First-principles data

DFT (PBEsol) predicts that Ca2RhZnO6 [C2/m] has a volume of the unit cell (Z = 2) of 228.4 Å³.
PET-OMat-S (machine-learned potential) predicts that Na3Ba3AsSb2 [P-62m] has a volume of the unit cell (Z = 1) of 311.8 Å³.
r2SCAN meta-GGA gives CaAu5 [P6/mmm] a volume of the unit cell (6 atoms) of 123.8 Å³.
PET-OMAD-S (machine-learned potential) gives Sc4Cu4O4SSe3 [P4mm] a volume of the unit cell (Z = 1) of 226.0 Å³.
PBE+D3(BJ) predicts that HfZrCl6 [P-31m] has a volume of the unit cell of 207.4 Å³ and a number of atoms in the cell of 8.
BLYP gives AuCu2VSe4 [P-42m] a volume of the unit cell (Z = 1) of 216.1 Å³.
MACE-MPA-0 (machine-learned potential) gives AuPSn2O6 [Pmm2] a volume of the unit cell (10 atoms) of 135.3 Å³.
r2SCAN meta-GGA gives MgZn5 [P6/mmm] a volume of the unit cell of 95.28 Å³ and a number of atoms in the cell of 6.
r2SCAN meta-GGA predicts that CdZn3S4 [P3m1] has a volume of the unit cell of 167.5 Å³ and a number of atoms in the cell of 8.
r2SCAN meta-GGA gives BaRh2Ge2As4 [P-1] a volume of the unit cell of 193.3 Å³, a number of formula units Z of 1 and a volume per atom of 21.48 Å³.
HSE06 hybrid DFT gives VSn3 [I4/mmm] a volume of the unit cell of 187.9 Å³ and a number of formula units Z of 2.
DFT (PBEsol) gives SmLuSi [I4/mmm] a volume of the unit cell (12 atoms) of 301.5 Å³.
DFT (PBEsol) gives PbCdSSe [R3m] a volume of the unit cell (hexagonal axes, Z = 3) of 367.9 Å³.
PET-MAD-S 1.6 (machine-learned potential) gives K2HfF4BrCl [Cm] a volume of the unit cell of 385.1 Å³ and a number of formula units Z of 2.
r2SCANh predicts that CdHgO2 [P63/mmc] has a volume of the unit cell of 130.5 Å³, a number of formula units Z of 2 and a volume per atom of 16.32 Å³.
DFT-LDA gives K2NaPO4 [I-4] a volume of the unit cell of 231.3 Å³, a number of formula units Z of 2 and a volume per atom of 14.46 Å³.
MACE-MPA-0 (machine-learned potential) predicts that half-Heusler GdPdBi has a volume of the unit cell of 310.4 Å³, a number of formula units Z of 4 and a volume per atom of 25.87 Å³.
DFT (PBEsol) predicts that Ir4Ru5Ni [P4/mmm] has a volume of the unit cell (10 atoms) of 133.6 Å³.
HISS gives Y2Mn3RuSi4 [P-4m2] (remark: doubtful) a volume of the unit cell (10 atoms) of 172.9 Å³.
PET-OMAD-S (machine-learned potential) predicts that GeWO5 [Amm2] has a volume of the unit cell (14 atoms) of 173.9 Å³.
LAK gives gamma-TiAl [P4/mmm] a volume of the unit cell (2 atoms) of 33.00 Å³ and a volume per atom of 16.50 Å³.
PBE+D3(BJ) predicts that RbK5Cl6 [C2/m] has a volume of the unit cell of 758.1 Å³ and a number of atoms in the cell of 24.
SevenNet-0 (machine-learned potential) gives HfSnSiGeO8 [Imm2] a volume of the unit cell (Z = 2) of 256.5 Å³.
optPBE-vdW predicts that SnZrS3Se [Cm] has a volume of the unit cell of 301.6 Å³ and a number of formula units Z of 2.